Calculated properties

monoclinic C₁₁H₉AgCl₄N₂O₂ (P2₁) was studied in r2SCAN with spin–orbit coupling, where its spin-splitting energy ΔE (VB) equals 0.00 meV and its conduction-band spin splitting Δc equals 0.00 meV.